Computed values

formula & symmetry & method & average lattice thermal conductivity at 300 K [W/mK] & average lattice thermal conductivity of the isotopically pure crystal at 300 K [W/mK] \\
\hline
Zn2SO & No. 26 & PET-MAD-S 1.6 (machine-learned potential) & 18.39 & 19.25 \\
LiTiRhSn & No. 216 & DFT (r2SCAN) & 12.69 & 13.27 \\